rVV10+SOC run on O (P41212), at 6 GPa finished: net spin moment = 1.0 μB per atom